Calculated properties

Calculations on orthorhombic Be2CdSe3 [Fdd2] with r²SCAN shifted to the HSE06 gap yield a refractive index at 589 nm (along a) of 2.56, a refractive index at 589 nm (along b) of 2.54 and a refractive index at 589 nm (along c) of 2.50. Calculations on trigonal Re2TlCsO8 [P-3m1] with r²SCAN+rVV10 shifted to the HSE06 gap yield a refractive index at 589 nm (across c) of 1.82 and a refractive index at 589 nm (along c) of 1.80. With r²SCAN+rVV10 shifted to the HSE06 gap, we obtain for rhombohedral Ba3As2 [R-3c] a refractive index at 589 nm (across c) of 3.28 and a refractive index at 589 nm (along c) of 4.05. With r²SCAN shifted to the HSE06 gap+SOC, we obtain for rhombohedral PaOSeCl [R3m] a refractive index at 589 nm (across c) of 3.46 and a refractive index at 589 nm (along c) of 2.80. With r²SCAN shifted to the HSE06 gap, we obtain for orthorhombic AgLi2NaS2 [Ibam] a refractive index at 589 nm (along a) of 2.18, a refractive index at 589 nm (along b) of 2.23 and a refractive index at 589 nm (along c) of 2.18. With r²SCAN+U shifted to the HSE06 gap, we obtain for hexagonal Ni3Zn2O8 [P6_3mc] a refractive index at 589 nm (across c) of 3.72 and a refractive index at 589 nm (along c) of 3.33. Calculations on trigonal Cr2PdRbO8 [P-3] with r²SCAN shifted to the HSE06 gap yield a refractive index at 589 nm (across c) of 2.99 and a refractive index at 589 nm (along c) of 2.38. Calculations on Cu2SiS3 [Fdd2] with r²SCAN shifted to the HSE06 gap yield a refractive index at 589 nm (along a) of 2.94, a refractive index at 589 nm (along b) of 2.90 and a refractive index at 589 nm (along c) of 2.93. Calculations on K2ZrAs2O6 [P-3m1] with r²SCAN shifted to the HSE06 gap yield a refractive index at 589 nm (across c) of 1.88 and a refractive index at 589 nm (along c) of 1.76. With r²SCAN+U shifted to the HSE06 gap, we obtain for trigonal ULi2F6 [P-31m] a refractive index at 589 nm (across c) of 1.54 and a refractive index at 589 nm (along c) of 1.55. With r²SCAN shifted to the HSE06 gap, we obtain for Fr2RuF6 [P-3m1] a refractive index at 589 nm (across c) of 1.65 and a refractive index at 589 nm (along c) of 1.62. With r²SCAN shifted to the HSE06 gap, we obtain for orthorhombic Ti2Mg3O7 [Cmc2_1] a refractive index at 589 nm (along a) of 2.15, a refractive index at 589 nm (along b) of 2.15 and a refractive index at 589 nm (along c) of 2.13. With r²SCAN shifted to the HSE06 gap, we obtain for CrMn2Si6 [C222] a refractive index at 589 nm (along a) of 4.64, a refractive index at 589 nm (along b) of 3.93 and a refractive index at 589 nm (along c) of 4.46. With r²SCAN+rVV10 shifted to the HSE06 gap, we obtain for orthorhombic AgLaBaTe2S [Cmcm] a refractive index at 589 nm (along a) of 3.09, a refractive index at 589 nm (along b) of 3.09 and a refractive index at 589 nm (along c) of 2.96. Calculations on rhombohedral FeAgK2F6 [R-3] with r²SCAN+U shifted to the HSE06 gap yield a refractive index at 589 nm (across c) of 1.58 and a refractive index at 589 nm (along c) of 1.57. With r²SCAN+rVV10 shifted to the HSE06 gap, we obtain for GdBi3O4Br4 [P4mm] a refractive index at 589 nm (across c) of 2.52 and a refractive index at 589 nm (along c) of 2.33.